DFT results

compound; space group; functional; result
KYbIn5; P4/mmm; r2SCAN; net magnetic moment 0.00 μB per formula unit
Li2USn3Se6; C2/m, #12; r2SCAN+rVV10; magnetic moment per formula unit 0.00 μB